DFT results

We ran HSE on the aluminum-magnesium pair (AlSi–MgSi) in quartz (silica) (space group P3221) and found that its binding energy of the complex for (Al_{Si}–Mg_{Si})^{2-} from Al_{Si}^{-} + Mg_{Si}^{-} (isolated defects minus complex) is -0.29 eV.

We ran HSE06 + SOC on conduction-band electrons in Sr2CdAs2 (space group Cmc21) and found that its maximum power factor divided by relaxation time at 300 K is 1.4 ×10¹⁰ W/(m K² s), its maximum power factor divided by relaxation time at 600 K is 5.4 ×10¹⁰ W/(m K² s) and its maximum power factor divided by relaxation time at 900 K is 12 ×10¹⁰ W/(m K² s).

When Cs24Sn7P2Te23 (space group P1) is calculated with HSEsol, the formation enthalpy is -0.93 eV atom⁻¹.

We ran r²SCAN+rVV10 with HSE06 band edges on interstitial H in TlLaGeSe4 (space group Pbca) and found that its transition level ε(+/-) measured from the VBM is 1.27 eV and its transition level ε(+/-) measured down from the CBM is 0.72 eV.

We ran r²SCAN on the (110) surface of Cr3Si (space group Pm-3n) (ending in Cr over Cr and Si and, on the other side, ending in Cr over Si) and found that its mean E_surf is 2.71 J/m2 and its mean tensile surface stress τ (in-plane average) is -2.1 N/m.

We ran r²SCAN+U on CsCoF3 (space group C2/m) (remark: may be too low, without LO-TO splitting) and found that its maximum phonon frequency is 477 1/cm.

We ran r²SCAN on spinel cadmium chromium selenide and found that its EFG asymmetry (Se) is 0.00.

When MnPtAsO6 (space group C2/c) is calculated with r²SCAN+U, the per-axis rms displacement of Mn atoms from equilibrium at 298 K is 0.064 Å, the per-axis rms displacement of Pt atoms from equilibrium at 298 K is 0.053 Å, the per-axis rms displacement of As atoms from equilibrium at 298 K is 0.056 Å and the per-axis rms displacement of O atoms from equilibrium at 298 K is 0.071 Å.

When BaNbF7 (space group P21/m) is calculated with r²SCAN, the electron effective mass at 2° from the c axis is 11 m0 and the effective electron mass in the b direction is 24 m0.

When GeP (space group P-3m1) is calculated with r²SCAN+rVV10, the C_abs/V of a small sphere in water (400–700 nm) is 4.0 μm²/μm³ and the C_abs/V of a small sphere in water (700–1350 nm) is 0.16 μm²/μm³.

When MgCd2Zn3Se6 (space group P3m1) is calculated with MACE-MPA-0 (machine-learned potential), the C44 is 14.53 GPa, the Hill-averaged Poisson ratio is 0.331, the longitudinal sound speed in the polycrystalline material is 3.840 km s⁻¹, the vt (polycrystal) is 1.928 km s⁻¹ and the Debye characteristic temperature from elastic data is 216.3 K.

We ran r²SCAN on Nb3AsTe3 (space group P63/m) and found that its D(EF) with spin-orbit interaction is 0.35 per eV per atom.